compound	symmetry	theory	average surface energy of the equilibrium crystal shape from slabs relaxed with a machine-learned potential rather than DFT [J m⁻²]	relative area of the predominant {hkl} family on the equilibrium crystal shape (ECS), from MLIP-optimized slabs without DFT reoptimization [%]	equilibrium morphology flatness from MLFF-optimised slabs without DFT re-optimisation	elongation of the equilibrium crystal shape from slabs relaxed with a machine-learned potential rather than DFT	Wulff particle sphericity Ψ (surface slabs relaxed by a machine-learning force field, not DFT)
calcium iron oxide (CaFe2O6)	No. 162	a learned potential, on slabs that it relaxed and DFT didn't	0.88	89	1.09	1	0.91
rubidium phosphide (Rb3P7)	No. 147	a learned potential, on slabs that it relaxed and DFT didn't	0.22	34	1.08	1	0.95
zirconium oxide (Zr3O)	No. 167	a learned potential, on slabs that it relaxed and DFT didn't	2.11	53.9	1	1.05	0.97
cesium tin telluride (Cs2SnTe3)	No. 64	a learned potential, on slabs that it relaxed and DFT didn't	0.27	38	1.03	1.12	0.93